Calculations on Mn2Ge3O8 in C2/m with r²SCAN+U yield a constant-volume heat capacity at 50 K of 23 J/(mol K), a constant-volume heat capacity at 100 K of 81 J/(mol K), a constant-volume heat capacity at 200 K of 178 J/(mol K), a constant-volume heat capacity at 298 K of 235 J/(mol K), a constant-volume heat capacity at 600 K of 296 J/(mol K) and a constant-volume heat capacity at 1000 K of 313 J/(mol K).

With r²SCAN+rVV10, we obtain for CuInTe2 in Pmn21 an E_hull of 49 meV atom⁻¹, a cohesive energy of 3.23 eV per atom, a density of states at the Fermi level of 0.007 per eV per atom, a Sommerfeld constant without mass enhancement of 0.064 mJ/(mol K²), a crystallographic density Dx of 6.02 g/cm³ and a SOC-corrected formation energy of -0.278 eV per atom. Experimentally, CuInTe2 (I-42d) has a cohesive energy of 2.78 eV per atom (mass spectrometry) and a formation enthalpy of -107.1 kJ/mol. Experimentally, CuInTe2 (chalcopyrite, I-42d) has a density of 6.1 g/cm³.

With DFT (PBEsol), we obtain for SnGeSi2O8 in P2/m a wavenumber of the lowest-lying optical phonon at the Brillouin zone centre (negative if imaginary) of 151.8 cm⁻¹, a direction-averaged optical dielectric constant of 4.003, a mean linear expansion coefficient α at room temperature of 4.489 ×10⁻⁶ K⁻¹, a Grüneisen γ(300 K) of 1.132, a constant-pressure heat capacity (Cp) at room temperature of 198.4 J/(mol K) and an entropy at 298.15 K of 155.4 J/(mol K).

With r2SCAN meta-GGA, we obtain for Ti3RhIr2 in P4/mmm an E_hull of 26 meV atom⁻¹, a cohesive energy of 6.51 eV per atom, a density of states at the Fermi level of 0.89 per eV per atom, a Sommerfeld constant without mass enhancement of 12.60 mJ/(mol K²), a crystallographic density Dx of 11.8 g/cm³ and a SOC-corrected formation energy of -0.886 eV per atom.

With r²SCAN+rVV10, we obtain for La5CoSb2 in Pbam an E_hull of 0.0 meV atom⁻¹, a cohesive energy of 4.80 eV per atom, a density of states at the Fermi level of 0.73 per eV per atom, a Sommerfeld constant without mass enhancement of 13.68 mJ/(mol K²), a crystallographic density Dx of 6.78 g/cm³ and a SOC-corrected formation energy of -0.839 eV per atom.

With r2SCAN meta-GGA, we obtain for Hf3NbFe4 in P4/mmm an E_hull of 107 meV atom⁻¹, a cohesive energy of 5.61 eV per atom, a density of states at the Fermi level of 0.49 per eV per atom, a Sommerfeld constant without mass enhancement of 9.28 mJ/(mol K²), a crystallographic density Dx of 11.61 g/cm³ and a SOC-corrected formation energy of -0.095 eV per atom.

Calculations on LaTaN2 in Pnma with r2SCAN meta-GGA yield an E_hull of 54 meV atom⁻¹, a cohesive energy of 6.83 eV per atom, a density of states at the Fermi level of 0.28 per eV per atom, a Sommerfeld constant without mass enhancement of 2.64 mJ/(mol K²), a crystallographic density Dx of 10.32 g/cm³ and a SOC-corrected formation energy of -1.458 eV per atom.

With r2SCAN meta-GGA, we obtain for CaLa2Mg in P4mm an E_hull of 43 meV atom⁻¹, a cohesive energy of 2.94 eV per atom, a density of states at the Fermi level of 1.01 per eV per atom, a Sommerfeld constant without mass enhancement of 9.48 mJ/(mol K²) and a crystallographic density Dx of 3.99 g/cm³.

With PET-OMAD-S (machine-learned potential), we obtain for CuGaSn in F-43m a wavenumber of the lowest-lying optical phonon at the Brillouin zone centre (negative if imaginary) of 130.7 cm⁻¹, a mean linear expansion coefficient α at room temperature of 22.15 ×10⁻⁶ K⁻¹, a Grüneisen γ(300 K) of 2.259, a constant-pressure heat capacity (Cp) at room temperature of 75.72 J/(mol K) and an entropy at 298.15 K of 123.48 J/(mol K).

Calculations on Nb5C4N in R-3m with PBEsol+DMFT yield a Sommerfeld coefficient γ of 9.38 mJ/(mol K²).

Calculations on dimanganese boride (Mn2B) in I4/mcm (ε_biax = -1.5% in the (001) plane) with PBEsol+DMFT yield a Sommerfeld coefficient γ of 7.512 mJ/(mol K²). Experiment gives unstrained Mn2B (phase not stated) a Sommerfeld coefficient of 13.761 mJ/(mol K²).

With PBEsol+DMFT, we obtain for PdCrO4 in Cmmm a Sommerfeld coefficient γ of 6.162 mJ/(mol K²).

With r2SCAN meta-GGA, we obtain for LaFe2Al5 in Immm an E_hull of 83 meV atom⁻¹, a cohesive energy of 4.19 eV per atom, a density of states at the Fermi level of 0.42 per eV per atom, a Sommerfeld constant without mass enhancement of 7.92 mJ/(mol K²) and a crystallographic density Dx of 4.55 g/cm³.

With r2SCAN meta-GGA, we obtain for Rh4Ga3Si in I4/mmm an E_hull of 63 meV atom⁻¹, a cohesive energy of 5.06 eV per atom, a density of states at the Fermi level of 0.30 per eV per atom, a Sommerfeld constant without mass enhancement of 5.76 mJ/(mol K²) and a crystallographic density Dx of 10.06 g/cm³.

With r²SCAN+rVV10, we obtain for Ba4AgInI2 in P2/m an E_hull of 77 meV atom⁻¹, a cohesive energy of 3.16 eV per atom, a density of states at the Fermi level of 0.54 per eV per atom, a Sommerfeld constant without mass enhancement of 10.16 mJ/(mol K²), a crystallographic density Dx of 4.85 g/cm³ and a SOC-corrected formation energy of -0.954 eV per atom.

With PBEsol+DMFT, we obtain for WRu3Cu2 in P4/mmm a Sommerfeld coefficient γ of 25.470 mJ/(mol K²).

With r2SCAN meta-GGA, we obtain for Zr2ZnC in R-3m an E_hull of 57 meV atom⁻¹, a cohesive energy of 5.76 eV per atom, a density of states at the Fermi level of 0.32 per eV per atom, a Sommerfeld constant without mass enhancement of 3.00 mJ/(mol K²) and a crystallographic density Dx of 6.46 g/cm³.

With PBEsol+DMFT, we obtain for NiBi2 in C2/m (+1.6% [001] uniaxial strain) a Sommerfeld coefficient γ of 3.741 mJ/(mol K²).

Calculations on Hf2ZrPt2 in P4/mbm with r2SCAN meta-GGA yield an E_hull of 62 meV atom⁻¹, a cohesive energy of 6.89 eV per atom, a density of states at the Fermi level of 0.88 per eV per atom, a Sommerfeld constant without mass enhancement of 10.40 mJ/(mol K²), a crystallographic density Dx of 14.25 g/cm³ and a SOC-corrected formation energy of -0.934 eV per atom.

With PBEsol+DMFT, we obtain for hexagonal Ti3Sn a Sommerfeld coefficient γ of 14.996 mJ/(mol K²).

Calculations on NiAu(001) in P4/nmm (13.9 Å thick film) with PBEsol+DMFT yield a Sommerfeld coefficient γ of 20.92 mJ/(mol K²).

With a learned potential, quasi-harmonic to first order, at constant pressure, without any electrons' part, on a structure that the potential relaxed and DFT didn't, we obtain for ScAl3Se6 in P622 a heat capacity at constant pressure at 300 K by a learned potential of 227 J/(mol K).

With r2SCAN meta-GGA, we obtain for Zn4P6N12S in I-43m a vibrational entropy at 50 K of 12 J/(mol K), a vibrational entropy at 100 K of 62 J/(mol K), a vibrational entropy at 200 K of 186 J/(mol K), a vibrational entropy at 298 K of 304 J/(mol K), a vibrational entropy at 600 K of 596 J/(mol K) and a vibrational entropy at 1000 K of 858 J/(mol K).

With r2SCAN meta-GGA, we obtain for Sr2PtGa4Sn2 in I4/mmm an E_hull of 134 meV atom⁻¹, a cohesive energy of 3.53 eV per atom, a density of states at the Fermi level of 0.29 per eV per atom, a Sommerfeld constant without mass enhancement of 6.21 mJ/(mol K²), a crystallographic density Dx of 7.11 g/cm³ and a SOC-corrected formation energy of -0.506 eV per atom.

Calculations on Tl2AgCuCl6 in I4/mmm with r²SCAN+U+rVV10 yield an E_hull of 28 meV atom⁻¹, a density of states at the Fermi level of 0.16 per eV per atom, a Sommerfeld constant without mass enhancement of 3.7 mJ/(mol K²), a crystallographic density Dx of 5.50 g/cm³ and a SOC-corrected formation energy of -0.826 eV per atom.

With r²SCAN+U+rVV10, we obtain for TlMo2O2Cl7 in Pmmn a constant-volume heat capacity at 50 K of 103 J/(mol K), a constant-volume heat capacity at 100 K of 178 J/(mol K), a constant-volume heat capacity at 200 K of 244 J/(mol K), a constant-volume heat capacity at 298 K of 265 J/(mol K), a constant-volume heat capacity at 600 K of 288 J/(mol K) and a constant-volume heat capacity at 1000 K of 295 J/(mol K).

With PBEsol+DMFT, we obtain for MoRu2Ni in P4/mmm a Sommerfeld coefficient γ of 7.656 mJ/(mol K²).

With r2SCAN meta-GGA, we obtain for Ti3VC4 in Cmmm an E_hull of 14 meV atom⁻¹, a cohesive energy of 7.02 eV per atom, a density of states at the Fermi level of 0.29 per eV per atom, a Sommerfeld constant without mass enhancement of 5.44 mJ/(mol K²) and a crystallographic density Dx of 5.14 g/cm³.

With r²SCAN+rVV10, we obtain for melt-quenched amorphous Al0.61P0.25Si0.14O1.82 (remark: a learned potential made the glass) a vibrational entropy at 300 K of 1.67 k_B per atom and a zero-point energy per atom of 99.2 meV atom⁻¹.

Calculations on Zr3Ga in Pm-3n with PET-OMAD-S (machine-learned potential) yield a wavenumber of the lowest-lying optical phonon at the Brillouin zone centre (negative if imaginary) of 86.84 cm⁻¹, a mean linear expansion coefficient α at room temperature of 11.78 ×10⁻⁶ K⁻¹, a Grüneisen γ(300 K) of 1.706, a constant-pressure heat capacity (Cp) at room temperature of 98.40 J/(mol K) and an entropy at 298.15 K of 155.72 J/(mol K).

With r2SCAN meta-GGA, we obtain for LaPd5Al2 in I4/mmm an E_hull of 0.0 meV atom⁻¹, a cohesive energy of 4.85 eV per atom, a density of states at the Fermi level of 0.29 per eV per atom, a Sommerfeld constant without mass enhancement of 5.44 mJ/(mol K²) and a crystallographic density Dx of 9.11 g/cm³.

Calculations on Y3Pd2Au in P4/mmm with r2SCAN meta-GGA yield an E_hull of 43 meV atom⁻¹, a cohesive energy of 4.89 eV per atom, a density of states at the Fermi level of 0.61 per eV per atom, a Sommerfeld constant without mass enhancement of 8.70 mJ/(mol K²), a crystallographic density Dx of 8.52 g/cm³ and a SOC-corrected formation energy of -0.899 eV per atom.